Computed values

Calculations on Rb2SnH5F in I4mm with HSE06 yield a conventional cell volume of 324.1 Å³ and a number of atoms in the cell of 18. With r2SCAN, we obtain for tetragonal LaMgSn$_2$ in I-42m, tetragonal a conventional cell volume (32 atoms) of 879.0 Å³ and a volume per atom of 27.47 Å³. Calculations on monoclinic Ca$_2$Mg$_3$Au$_2$Ga in Cm, monoclinic with SevenNet-0 (machine-learned potential) yield a unit-cell volume (Z = 2) of 370.5 Å³. Calculations on ScNiP in Pnma with PBE yield a cell volume of 168.7 Å³ and a number of formula units Z of 4. With GFN1-xTB (tight binding), we obtain for rhombohedral InGa$_2$P$_3$ in R3, rhombohedral a cell volume V (hexagonal axes) of 843.7 Å³ and a number of formula units Z of 6. Calculations on cubic Na$_2$HgF$_6$ in Fm-3m, cubic with LDA yield a volume of the unit cell (Z = 4) of 469.9 Å³ and a volume per atom of 13.05 Å³. With PBEsol, we obtain for tetragonal ordered CdS$_{0.5}$Se$_{0.5}$ in P4/mmm, tetragonal a volume of the conventional unit cell of 84.51 Å³ and a number of atoms in the cell of 4. Calculations on tetragonal Cu$_2$InGaS$_4$ in I-4, tetragonal with SevenNet-l3i5 (machine-learned potential) yield a volume of the conventional unit cell of 326.0 Å³, a number of formula units Z of 2 and a volume per atom of 20.37 Å³.